Calculated properties

Al₈Cu₂PtCo (C222) by MACE-MPA-0 (machine-learned potential) -> cell volume 358.7 Å³, number of atoms in the cell 24
Au₂Rb₂Si (Fd3̄m) by DFT-PBE -> unit cell volume (40 atoms) 1383 Å³